La$_3$Ir$_3$Zn$_2$ (Cmcm) by r²SCAN -> absorption of a small sphere in water (400 to 700 nm) 13 μm²/μm³, absorption of a small sphere in water (700 to 1350 nm) 5.0 μm²/μm³
Ta$_2$Nb$_3$Mo$_3$ (Immm) by r²SCAN -> absorption of a small sphere in water (400 to 700 nm) 12 μm²/μm³, absorption of a small sphere in water (700 to 1350 nm) 4.1 μm²/μm³
Sr$_3$Rh$_4$Ge$_4$ (I$\bar{4}$3m) by r²SCAN -> absorption of a small sphere in water (400 to 700 nm) 21 μm²/μm³, absorption of a small sphere in water (700 to 1350 nm) 7.9 μm²/μm³
Ca4PtZn (C2/c) by r²SCAN -> absorption of a small sphere in water (400 to 700 nm) 56 μm²/μm³, absorption of a small sphere in water (700 to 1350 nm) 5.3 μm²/μm³